crystal	space group	method	remark	result
InAlSn	F-43m	DFT-r2SCAN	-	volume-normalised absorption cross-section of a small spherical particle in water over 400–700 nm 12 μm²/μm³; volume-normalised absorption cross-section of a small spherical particle in water over 700–1350 nm 1.5 μm²/μm³
HfTi3Bi2	C2/m	DFT-r2SCAN	-	net magnetization 0.00 μB/atom
a-Fe0.78B0.15Zr0.07	-	DFT-r2SCAN	a learned potential made the glass	mass density 7.34 g/cm³
CsCuF4	I4/mcm	r²SCAN shifted to the HSE06 gap	-	n(E ⊥ c) at 589 nm 1.52; nc(589 nm) 1.64